DFT results

Calculations on InAs/Al0.0625Ga0.9375Sb on AlSb(001) with HSE06 + SOC yield an electron barrier from the first layer into the second of 0.855 eV, a hole barrier from the first layer into the second of -0.504 eV, a theoretical first layer's gap of 0.175 eV and a theoretical second layer's gap of 0.527 eV.
With HSE06 + SOC, we obtain for the InAs₀.₃₁₂₅Sb₀.₆₈₇₅/InSb interface, strained to InAs₀.₃₁₂₅Sb₀.₆₈₇₅ (001) (remark: a layer has next to no gap) an electron barrier from the first layer into the second of 0.372 eV, a hole barrier from the first layer into the second of -0.200 eV, a theoretical first layer's gap of -0.062 eV and a theoretical second layer's gap of 0.111 eV.
With HSE06 + SOC, we obtain for the Si₀.₀₆₂₅Ge₀.₈₇₅Sn₀.₀₆₂₅/Si₀.₄₆₈₇₅Ge₀.₅₃₁₂₅ interface, strained to Ge (001) an electron barrier from the first layer into the second of -0.298 eV, a hole barrier from the first layer into the second of 0.335 eV, a theoretical first layer's gap of 0.645 eV and a theoretical second layer's gap of 0.681 eV.
Calculations on the GaN/Al₀.₅Ga₀.₅N interface, strained to Al₀.₁₈₇₅Ga₀.₈₁₂₅N (0001) with HSE06 + SOC yield an electron barrier from the first layer into the second of 0.570 eV, a theoretical first layer's gap of 3.251 eV and a theoretical second layer's gap of 4.202 eV.
With HSE06 + SOC, we obtain for the Zn₀.₇₅Cd₀.₂₅Te/CdS₀.₃₁₂₅Se₀.₆₈₇₅ interface, strained to GaSb (001) an electron barrier from the first layer into the second of -1.124 eV, a hole barrier from the first layer into the second of 0.906 eV, a theoretical first layer's gap of 1.725 eV and a theoretical second layer's gap of 1.507 eV.
Calculations on the Al₀.₀₆₂₅Ga₀.₉₃₇₅Sb/In₀.₂₅Al₀.₇₅As₀.₃₁₂₅Sb₀.₆₈₇₅ interface, strained to GaSb (001) with HSE06 + SOC yield an electron barrier from the first layer into the second of 0.344 eV, a hole barrier from the first layer into the second of 0.434 eV, a theoretical first layer's gap of 0.640 eV and a theoretical second layer's gap of 1.419 eV.
With HSE06 + SOC, we obtain for In0.5625Ga0.4375As/In0.875Ga0.125As on InP(001) an electron barrier from the first layer into the second of -0.135 eV, a hole barrier from the first layer into the second of -0.096 eV, a theoretical first layer's gap of 0.601 eV and a theoretical second layer's gap of 0.369 eV.
With HSE06 + SOC, we obtain for InAs/In0.4375Al0.5625As0.1875Sb0.8125 on GaSb(110) an electron barrier from the first layer into the second of 1.270 eV, a hole barrier from the first layer into the second of -0.426 eV, a theoretical first layer's gap of 0.253 eV and a theoretical second layer's gap of 1.098 eV.
Calculations on the β-In₀.₂₅Ga₁.₇₅O₃/β-Al₀.₅In₀.₂₅Ga₁.₂₅O₃ interface, strained to β-Ga₂O₃ (001) with a dielectric-dependent hybrid + SOC yield an electron barrier from the first layer into the second of 0.324 eV, a theoretical first layer's gap of 4.863 eV and a theoretical second layer's gap of 5.159 eV.
Calculations on In0.625Ga0.375As0.9375P0.0625/In0.875Al0.125As0.375P0.625 on InP(001) with HSE06 + SOC yield an electron barrier from the first layer into the second of 0.335 eV, a hole barrier from the first layer into the second of 0.291 eV, a theoretical first layer's gap of 0.595 eV and a theoretical second layer's gap of 1.221 eV.
With HSE06 + SOC, we obtain for In0.375Al0.375Ga0.25As/In0.3125Al0.6875As on In0.3125Al0.6875As(001) an electron barrier from the first layer into the second of 0.400 eV, a hole barrier from the first layer into the second of 0.171 eV, a theoretical first layer's gap of 1.311 eV and a theoretical second layer's gap of 1.883 eV.
With HSE06 + SOC, we obtain for the In₀.₄₃₇₅Ga₀.₅₆₂₅P/GaAs interface, strained to AlAs₀.₆₂₅P₀.₃₇₅ (001) an electron barrier from the first layer into the second of -0.156 eV, a hole barrier from the first layer into the second of -0.498 eV, a theoretical first layer's gap of 2.021 eV and a theoretical second layer's gap of 1.368 eV.
Calculations on the InAs₀.₅P₀.₅/In₀.₆₂₅Al₀.₃₇₅P interface, strained to InP (001) with HSE06 + SOC yield an electron barrier from the first layer into the second of 0.733 eV, a hole barrier from the first layer into the second of 0.369 eV, a theoretical first layer's gap of 0.834 eV and a theoretical second layer's gap of 1.94 eV.
Calculations on the Zn₀.₃₁₂₅Mg₀.₆₈₇₅Te/Hg₀.₆₂₅Zn₀.₃₇₅Te interface, strained to Hg₀.₆₂₅Zn₀.₃₇₅Te (001) with HSE06 + SOC yield an electron barrier from the first layer into the second of -1.32 eV, a hole barrier from the first layer into the second of -0.777 eV, a theoretical first layer's gap of 2.53 eV and a theoretical second layer's gap of 0.426 eV.
With HSE06 + SOC, we obtain for the In₀.₄₃₇₅Al₀.₅₆₂₅As/In₀.₆₂₅Al₀.₃₇₅As₀.₅₆₂₅P₀.₄₃₇₅ interface, strained to InP (001) an electron barrier from the first layer into the second of -0.067 eV, a hole barrier from the first layer into the second of 0.049 eV, a theoretical first layer's gap of 1.528 eV and a theoretical second layer's gap of 1.510 eV.
With HSE06 + SOC, we obtain for the Ge/Si₀.₃₁₂₅Ge₀.₆₅₆₂₅Sn₀.₀₃₁₂₅ interface, strained to Ge (001) an electron barrier from the first layer into the second of -0.101 eV, a hole barrier from the first layer into the second of 0.172 eV, a theoretical first layer's gap of 0.716 eV and a theoretical second layer's gap of 0.786 eV.
With HSE06 + SOC, we obtain for the GaAs₀.₅₆₂₅P₀.₄₃₇₅/In₀.₅₆₂₅Al₀.₄₃₇₅As₀.₀₆₂₅P₀.₉₃₇₅ interface, strained to AlAs (001) an electron barrier from the first layer into the second of 0.011 eV, a hole barrier from the first layer into the second of 0.537 eV, a theoretical first layer's gap of 1.633 eV and a theoretical second layer's gap of 2.181 eV.
With HSE06 + SOC, we obtain for the Al₀.₉₃₇₅Ga₀.₀₆₂₅P₀.₄₃₇₅Sb₀.₅₆₂₅/Cd₀.₅Mg₀.₅S₀.₉₃₇₅Te₀.₀₆₂₅ interface, strained to InP (110) (remark: this method failed a lab check: barrier for electrons) an electron barrier from the first layer into the second of -0.456 eV.
With a dielectric-dependent hybrid + SOC, we obtain for the β-Ga₂O₃/β-AlIn₀.₅Ga₀.₅O₃ interface, strained to β-AlIn₀.₅Ga₀.₅O₃ (001) an electron barrier from the first layer into the second of 0.215 eV, a theoretical first layer's gap of 4.893 eV and a theoretical second layer's gap of 5.130 eV.
With HSE06 + SOC, we obtain for Si0.8125Ge0.1875/Si0.5625Ge0.4375 on Si(110) an electron barrier from the first layer into the second of 0.060 eV, a hole barrier from the first layer into the second of -0.264 eV, a theoretical first layer's gap of 0.955 eV and a theoretical second layer's gap of 0.752 eV.
Calculations on InP/In0.625Al0.375As on InP(001) with HSE06 + SOC yield an electron barrier from the first layer into the second of 0.048 eV, a hole barrier from the first layer into the second of -0.284 eV, a theoretical first layer's gap of 1.384 eV and a theoretical second layer's gap of 1.149 eV.